LiSc2Sn2 in P4/mbm by PBE → volume of the conventional unit cell (10 atoms) 228.4 Å³
CoCu₃ in Pm3̄m, No. 221 by PBE → unit cell volume (4 atoms) 47.23 Å³, volume per atom 11.81 Å³